1. body-centered cubic Au: DFT (PBE) cell volume V (2 atoms) 36.48 Å³, volume per atom 18.24 Å³
2. orthorhombic Br4FeTl (Pnna): r2SCAN meta-GGA (remark: not the ground state) cell volume V (Z = 4) 829.1 Å³, volume per atom 34.55 Å³
3. trigonal Bi2O7Se2Th3 (P-3m1): r2SCAN meta-GGA cell volume V (Z = 2) 509.0 Å³, volume per atom 18.18 Å³
4. tetragonal Hf3S8Ti (I-42m): DFT (PBEsol) cell volume V 470.3 Å³, number of atoms in the cell 24
5. LuTa2N2 (P-3m1): r2SCAN meta-GGA cell volume V 65.45 Å³, number of formula units Z 1
6. trigonal CdHgSe2 (P3221): r2SCAN meta-GGA cell volume V (12 atoms) 318.4 Å³, volume per atom 26.53 Å³
7. orthorhombic Ca2CuNi2 (Immm): r2SCAN meta-GGA cell volume V 182.1 Å³, number of atoms in the cell 10
8. monoclinic Ga2Li2SSe3 (C2): rev-vdW-DF2 cell volume V (16 atoms) 365.7 Å³
9. rhombohedral BaO8SrTe2 (R-3): AM05 cell volume V (hexagonal axes) 621.5 Å³, number of formula units Z 3
10. tetragonal BrCsLi2Te (I4mm): r2SCAN meta-GGA cell volume V (10 atoms) 311.3 Å³
11. defect chalcopyrite ZnGa2Se4 (I-4): DFT-LDA cell volume V 318.7 Å³, number of formula units Z 2
12. Ca2Ag3Al14 (R-3m): r2SCAN meta-GGA cell volume V (hexagonal axes, 57 atoms) 1046 Å³
13. triclinic Ag8Cl10LiNa (P-1): DFT (PBE) cell volume V 434.9 Å³, number of formula units Z 1
14. trigonal Al2AsP (P3m1): PET-OMAD-S (machine-learned potential) cell volume V (4 atoms) 86.55 Å³, volume per atom 21.64 Å³
15. LaTlInYSe4 (P2/m): PET-MAD-S 1.6 (machine-learned potential) cell volume V 243.8 Å³, number of atoms in the cell 8, volume per atom 30.48 Å³
16. rhombohedral Co3Cu2Ni2 (R3m): PET-OMat-S (machine-learned potential) cell volume V (hexagonal axes, Z = 3) 232.8 Å³, volume per atom 11.08 Å³
17. tetragonal scheelite BiO4V: r2SCAN meta-GGA cell volume V (24 atoms) 304.8 Å³, volume per atom 12.70 Å³
18. Sc2TcIn (Fm-3m): r2SCAN meta-GGA cell volume V 307.2 Å³, number of formula units Z 4, volume per atom 19.20 Å³
19. monoclinic Mo2Se6Ta (Cm): rVV10 cell volume V 390.4 Å³, number of formula units Z 2, volume per atom 21.69 Å³
20. ZrNbSi2Bi2 (P4mm): r2SCAN meta-GGA cell volume V (Z = 1) 123.3 Å³
21. cubic AuGaHfPd (F-43m): DFT (PBEsol) cell volume V 267.5 Å³, number of atoms in the cell 16
22. tetragonal Al4Ga3MgSr2 (P-4m2): r2SCAN meta-GGA cell volume V (Z = 1) 219.1 Å³
23. orthorhombic InLuO3 (Ibca): r2SCAN meta-GGA cell volume V 1083 Å³, number of formula units Z 16
24. cubic PbTiO3 (Pm-3m): r2SCAN meta-GGA cell volume V 61.18 Å³, number of formula units Z 1